First-principles data

Calculations on CdHgSeTe in R3m with PET-OMAD-S (machine-learned potential) yield a unit-cell volume (hexagonal axes, 12 atoms) of 377.5 Å³ and a volume per atom of 31.46 Å³. Calculations on rock-salt zirconium nitride in Fm-3m with DFT-PBE yield a unit-cell volume of 97.06 Å³ and a number of formula units Z of 4. Calculations on Nb9S in Amm2 with DFT-r2SCAN yield a unit-cell volume (20 atoms) of 352.6 Å³. Calculations on Eu4Sb2O in I4/mmm with SevenNet-l3i5 (machine-learned potential) yield a unit-cell volume (14 atoms) of 403.1 Å³. Calculations on Zr2S in P-3m1 with DFT-PBEsol yield a unit-cell volume (Z = 1) of 59.05 Å³. With DFT-PBEsol, we obtain for copper zinc germanium selenide in I-4 a unit-cell volume of 342.2 Å³ and a number of atoms in the cell of 16. Calculations on ScZr2Ru3 in P4/mmm with DFT-r2SCAN yield a unit-cell volume of 102.1 Å³ and a number of atoms in the cell of 6. Calculations on CuMg2InSe4 in Cm with DFT-HSE06 yield a unit-cell volume (16 atoms) of 411.2 Å³ and a volume per atom of 25.70 Å³. Calculations on AlB3N3P in Pmm2 with DFT (LDA) yield a unit-cell volume of 87.36 Å³ and a number of formula units Z of 1. Calculations on InAl3As3Bi in Cm with DFT-HSE06 yield a unit-cell volume (Z = 2) of 421.1 Å³. Calculations on VClF2 in C2/c with r2SCAN+U yield a unit-cell volume (Z = 4) of 276.3 Å³ and a volume per atom of 17.27 Å³. With r2SCAN+rVV10, we obtain for Tl3ThNp2Te6 in C2/m a unit-cell volume of 848.6 Å³, a number of formula units Z of 2 and a volume per atom of 35.36 Å³. Calculations on Hf2CN in P4/mmm with DFT-r2SCAN yield a unit-cell volume of 48.12 Å³ and a number of atoms in the cell of 4. Calculations on Zn6HgS6Se in R3m with DFT-PBEsol yield a unit-cell volume (hexagonal axes) of 858.4 Å³ and a number of formula units Z of 3. With PBE+D3(BJ), we obtain for W2S3Se in Cm a unit-cell volume of 432.6 Å³ and a number of formula units Z of 4. Calculations on HfRh6Si3P in P-6m2 with DFT-r2SCAN yield a unit-cell volume of 153.3 Å³ and a number of atoms in the cell of 11. With r2SCAN+rVV10, we obtain for C4H8ErNO8 in P2_1 a unit-cell volume (44 atoms) of 409.6 Å³ and a volume per atom of 9.310 Å³. With DFT-r2SCAN, we obtain for CoAg2Cu3 in P-3m1 a unit-cell volume (6 atoms) of 81.00 Å³ and a volume per atom of 13.50 Å³. With DFT-PBEsol, we obtain for C5Ge2Si5 in Pmm2 a unit-cell volume (Z = 1) of 146.1 Å³ and a volume per atom of 12.18 Å³. With DFT-r2SCAN, we obtain for InGa3Al2N6 in P3m1 a unit-cell volume of 140.5 Å³, a number of formula units Z of 1 and a volume per atom of 11.71 Å³. With PBEsol+D3(BJ)+SOC, we obtain for AgYSSe in R3m a unit-cell volume (hexagonal axes, 12 atoms) of 248.3 Å³ and a volume per atom of 20.69 Å³. With DFT-r2SCAN, we obtain for CaMg2P2O8 in P-3 a unit-cell volume (13 atoms) of 174.1 Å³. With DFT-HSE06, we obtain for Cs4Sb2O5 in Cm a unit-cell volume (22 atoms) of 615.9 Å³ and a volume per atom of 27.99 Å³. Calculations on 3R-molybdenum disulfide in R3m with r2SCAN+rVV10 yield a unit-cell volume (hexagonal axes, Z = 3) of 162.3 Å³.